DFT results

Calculations on Fe5Ni6Al (Immm) (+1.5% uniaxial strain along [001], other dimensions held) with GGA-PBEsol yield an average nearest-neighbour interatomic distance of 2.458 Å, a shortest Ni–X distance (X in the first shell) of 2.437 Å and a longest Ni bond length in the first coordination shell of 2.563 Å.
With r²SCAN, we obtain for the (010) surface of YRuSi (Pnma) (4.3 Å film) an average nearest-neighbour interatomic distance of 2.455 Å, a film thickness t from the outermost nuclear positions of 2.437 Å and a shortest interatomic distance of 2.301 Å.
With r²SCAN, we obtain for trigonal C5 Ge1 Si4 (P3m1, no. 156) (at the lattice parameters of SnSi4C5) an average nearest-neighbour interatomic distance of 1.940 Å and an average of the 4 shortest interatomic distances from the Ge site of 1.990 Å.
Calculations on rutile VO2 (shear strain of +1.5% between the [001] and [100] directions) with r²SCAN yield an average nearest-neighbour interatomic distance of 1.904 Å, a shortest O–X distance (X in the first shell) of 1.904 Å and a longest O bond length in the first coordination shell of 1.928 Å.
With r²SCAN, we obtain for a (110) slab of tetragonal Ag1 Ca3 In2 (P4/mmm, no. 123) (13.1-Å-thick slab) an average nearest-neighbour interatomic distance of 3.187 Å, a film thickness t from the outermost nuclear positions of 11.09 Å and a shortest interatomic distance of 3.012 Å.
Calculations on a sheet of CdI2 with r²SCAN yield an average nearest-neighbour interatomic distance of 3.015 Å, a thickness excluding van der Waals radii of 3.434 Å, a unit cell dimension a of 4.292 Å and an average of the 3 shortest interatomic distances from the I site of 3.015 Å.
Calculations on hexagonal Al1 Pd2 Y1 (P63/mmc, no. 194) (ε_biax = +2% in the (0001) plane, all other strains zero) with r²SCAN yield an average nearest-neighbour interatomic distance of 2.730 Å, a shortest Pd–X distance (X in the first shell) of 2.651 Å and a longest Pd bond length in the first coordination shell of 3.202 Å.
With GGA-PBEsol, we obtain for monoclinic Al2 As4 Ra2 Sr1 (C2/m, no. 12) (at the lattice parameters of Ba2SrAl2As4) an average nearest-neighbour interatomic distance of 2.710 Å and an average of the 14 shortest interatomic distances from the Ra site of 3.700 Å.
Calculations on a sheet of CrSeI (Pmmn) (2 layers) with r²SCAN+rVV10 yield an average nearest-neighbour interatomic distance of 2.593 Å, a thickness excluding van der Waals radii of 14.78 Å and a mean interlayer spacing ⟨d⟩ of 8.743 Å.
With GGA-PBEsol, we obtain for monoclinic Mn1 Ru1 Si1 (Cm, no. 8) (at the lattice parameters of MnFeSi) an average nearest-neighbour interatomic distance of 2.338 Å and an average of the 8 shortest interatomic distances from the Ru site of 2.393 Å.
Calculations on triclinic S2 Se2 Sn1 Ti1 (P-1, no. 2) (at the lattice parameters of SnSiS2Se2) with r²SCAN+D3(BJ) yield an average nearest-neighbour interatomic distance of 2.511 Å and an average of the 6 shortest interatomic distances from the Ti site of 2.490 Å.
Calculations on the (100) surface of CuFeSb (P4/nmm) (9.6 Å film) with r²SCAN yield an average nearest-neighbour interatomic distance of 2.588 Å, a film thickness t from the outermost nuclear positions of 8.060 Å and a shortest interatomic distance of 2.495 Å.
With GGA-PBEsol, we obtain for monoclinic Ba3 Pb16 Sr5 (Pm, no. 6) (at the lattice parameters of Ba3Sr5Sn16) an average nearest-neighbour interatomic distance of 3.211 Å.
Calculations on Ag2CuSn (P4/mmm) (on the lattice of Pd2CuSn) with r²SCAN yield an average nearest-neighbour interatomic distance of 2.772 Å and an average of the 12 shortest interatomic distances from the Ag site of 2.791 Å.
Calculations on monoclinic As3 Ga4 N1 (Cm, no. 8) (shear strain of +2.25% between the [010] and [100] directions) with r²SCAN yield an average nearest-neighbour interatomic distance of 2.205 Å, a shortest N–X distance (X in the first shell) of 1.969 Å and a longest N bond length in the first coordination shell of 2.196 Å.
With r²SCAN, we obtain for rhombohedral Li7 O6 Ta1 (R3, no. 146) (ε_biax = +2.4% in the (0001) plane, all other strains zero) an average nearest-neighbour interatomic distance of 1.958 Å, a shortest Ta–X distance (X in the first shell) of 1.990 Å and a longest Ta bond length in the first coordination shell of 2.045 Å.
With r²SCAN, we obtain for the (101) surface of Hf4NiSi (P4/mcc) (6.0 Å film) an average nearest-neighbour interatomic distance of 2.624 Å, a film thickness t from the outermost nuclear positions of 4.603 Å and a shortest interatomic distance of 2.526 Å.
With GGA-PBEsol, we obtain for WNbCN (P4/mmm) (on the lattice of CrNbCN) an average nearest-neighbour interatomic distance of 2.095 Å and an average of the 6 shortest interatomic distances from the W site of 2.148 Å.
Calculations on hexagonal Ga1 Hf1 Pt2 (P63/mmc, no. 194) (ε_biax = +1.5% in the (11-20) plane, all other strains zero) with r²SCAN yield an average nearest-neighbour interatomic distance of 2.659 Å, a shortest Hf–X distance (X in the first shell) of 2.852 Å and a longest Hf bond length in the first coordination shell of 3.330 Å.
Calculations on Sr6AsN (C2/m) (-3% uniaxial strain along [100], other dimensions held) with r²SCAN yield an average nearest-neighbour interatomic distance of 2.694 Å, a shortest N–X distance (X in the first shell) of 2.606 Å and a longest N bond length in the first coordination shell of 2.679 Å.
With r²SCAN, we obtain for orthorhombic Ca1 O4 Sr1 Ti1 (Cmcm, no. 63) (at the lattice parameters of SrCaGeO4) an average nearest-neighbour interatomic distance of 2.034 Å and an average of the 6 shortest interatomic distances from the Ti site of 1.920 Å.
Calculations on a (100) slab of orthorhombic Ge2 Se2 Sn1 Te1 (Cmc21, no. 36) (8.7-Å-thick slab) with HSE yield an average nearest-neighbour interatomic distance of 2.625 Å, a film thickness t from the outermost nuclear positions of 5.775 Å and a shortest interatomic distance of 2.483 Å.
With r²SCAN+D3(BJ), we obtain for a freestanding sheet of monoclinic Mo4 Se10 W1 (Cm, no. 8) (2L) an average nearest-neighbour interatomic distance of 2.525 Å, a thickness excluding van der Waals radii of 9.846 Å and a mean interlayer spacing ⟨d⟩ of 6.524 Å.
Calculations on a sheet of Mo2S2SeTe (+2.4% biaxial strain in its plane) with HSE yield an average nearest-neighbour interatomic distance of 2.470 Å, a thickness excluding van der Waals radii of 3.441 Å, a shortest Te–X distance (X in the first shell) of 2.700 Å and a longest Te bond length in the first coordination shell of 2.708 Å.